Computed values

When orthorhombic Au2BiNa4P (Amm2, orthorhombic) is calculated with PBEsol+D3(BJ)-ATM+SOC, the lowest optical phonon at the zone centre (negative if imaginary) is 47.86 cm⁻¹.
We ran PET-MAD-S 1.6+D3(BJ) (machine-learned potential) on monoclinic Br4Cl2Rb2Zr (C2/m, monoclinic) and found that its formation energy is -2.16 eV per atom.